compound & space group & method & result \\
\hline
In2AsP & P-4m2 & r2SCAN & unit cell volume 87.21 Å³; number of formula units Z 1 \\
trigonal CdZn₂Se₃ & P3m1, no. 156 & MACE-MPA-0 (machine-learned potential) & unit-cell volume 154.6 Å³; number of atoms in the cell 6 \\
hexagonal YF₃ & P6₃/mmc, no. 194 & HSE06 & conventional cell volume 92.80 Å³; number of atoms in the cell 8; volume per atom 11.60 Å³ \\
orthorhombic V₆O₁₃ & Fmmm, no. 69 & r2SCAN & unit-cell volume (76 atoms) 859.6 Å³ \\
trigonal TiSiC₂ & P3m1, no. 156 & PBE & unit cell volume (12 atoms) 142.1 Å³; volume per atom 11.84 Å³ \\
tetragonal Ca₄Ti₃O₁₀ & I4/mmm, no. 139 & N12 & unit cell volume 394.5 Å³; number of atoms in the cell 34; volume per atom 11.60 Å³ \\
cubic ScSn₃N₄ & Pm3̄m, no. 221 & MACE-MPA-0 (machine-learned potential) & unit-cell volume 111.9 Å³; number of atoms in the cell 8 \\
hexagonal BaZnOTe & P6₃mc, no. 186 & HSE06 & conventional cell volume (Z = 2) 208.4 Å³ \\
monoclinic Co₄Fe₃Cr₅S₁₆ & P2, no. 3 & r2SCAN & unit-cell volume (28 atoms) 485.2 Å³; volume per atom 17.33 Å³ \\
orthorhombic ordered Rb₁.₅Na₀.₅Te & Ibam, no. 72 & HSE06 & volume of the unit cell (24 atoms) 1074 Å³ \\
hexagonal Mg₆ZnInGa & P6̄2c, no. 190 & SevenNet-0 (machine-learned potential) & unit cell volume 380.5 Å³; number of atoms in the cell 18; volume per atom 21.14 Å³ \\
tetragonal Ca₃Mn₄Pb₄ & I4̄2m, no. 121 & PBE & unit cell volume 546.3 Å³; number of formula units Z 2; volume per atom 24.83 Å³ \\
trigonal Sc₂O₂Se & P3̄m1, no. 164 & r2SCAN & unit cell volume 71.55 Å³; number of atoms in the cell 5 \\
trigonal Cd₃Hg₃S₃Te₂Se & P31m, no. 157 & RPBE & volume of the unit cell (12 atoms) 381.0 Å³ \\
orthorhombic Ti₂NiAl₃ & Pmm2, no. 25 & EAM (force field) & volume of the conventional unit cell (12 atoms) 193.3 Å³ \\
SrBe2PAs & I4mm & r2SCAN & volume of the unit cell 177.2 Å³; number of atoms in the cell 10 \\